According to DFT (r2SCAN), Sr2Ag4ZnIn3 in #115 has an imaginary part of the interband dielectric function at 3 eV of 3.5 and an imaginary part of the interband dielectric function at 5 eV of 4.1.
According to DFT (r2SCAN), GeNb3(PO4)6 in #146 has a K0 of 64 GPa.
According to DFT (r2SCAN), NiIr3 in #12 has an elastic shear modulus of 183 GPa, an elastic modulus of 460 GPa, a Poisson ratio of 0.26, a mass density of 19.6 g/cm³, a bulk modulus under hydrostatic loading of 317 GPa and a universal anisotropy index A^U of 0.37.
At the DFT (r2SCAN) level, BaPt5Ge3 in Cmcm shows an imaginary part of the interband dielectric function at 3 eV of 12 and an imaginary part of the interband dielectric function at 5 eV of 7.4.